a-Hf-Zr-Al-Nb-O (cation ratio Hf:Zr:Al:Nb = 50:27:13:10) / r²SCAN+rVV10 (remark: a learned potential made the glass) / density 7.177 g/cm3 / elastic modulus (E) 135.945 GPa / ⟨CN_cation⟩ 6.148 / average bond length d_avg 2.069 Å / ΔE_form -3.552 eV/atom
Pt4Si (I4/mmm) / r²SCAN / density 17.44 g/cm3 / energy relative to the most stable decomposition products 6 meV per atom / E_coh 5.96 eV/atom / density of states at the Fermi energy 0.42 per eV per atom
Zn₄Pt₄Ca (P4₂/nmc) / r²SCAN / abs. cross section per particle volume (small sphere in water, 400–700 nm) 20 μm²/μm³ / abs. cross section per particle volume (small sphere in water, 700–1350 nm) 5.4 μm²/μm³
YLiS₂ (I4̄2d) / r²SCAN / density 2.599 g/cm3 / mean NN distance 2.528 Å / lattice parameter a 5.783 Å / unit cell dimension c 12.22 Å / mean distance d_avg of the 4 nearest atoms from the Y site 2.604 Å
Au₆Mg (P4/mmm) / r²SCAN / mean net atomic charge of Mg from Bader analysis 1.66 e / mean net atomic charge of Au from Bader analysis -0.28 e
IrRbS₂ (R3̄m) / GGA-PBEsol / wavenumber of the lowest-lying optical phonon at the Brillouin zone centre (negative if imaginary) 79.47 cm^-1
PtLa₆N₄ (Cmcm) / r²SCAN / formation energy relative to the convex hull 33 meV per atom / E_coh 5.74 eV/atom / density 7.71 g/cm3 / spin-orbit-corrected formation energy per atom -1.331 eV/atom
CuNaF₂ (R3̄m) / r²SCAN + SOC / VB spin splitting 0.00 meV / α (VB spin splitting) 0.00 eV Å / conduction-band spin splitting 0.00 meV / spin-splitting coefficient α_CB 0.00 eV Å
CrBe₂TlF₈ (R3̄) / r²SCAN+U / magnetic moment per atom 0.25 Bohr magnetons per atom
GaMnY (Pnma) / r²SCAN / DOS at the Fermi level 0.31 per eV per atom
PtBi₂AgO₆ (R3) / r²SCAN / enthalpy of formation -0.82 eV/atom
P-43n Ag3PO4(100) on Fd-3m Si(100) / r²SCAN+rVV10 / interfacial work of separation 2.59 J m⁻² / minimum atom–atom distance between film and substrate 1.69 Å / potential step due to the interface dipole 0.0895 eV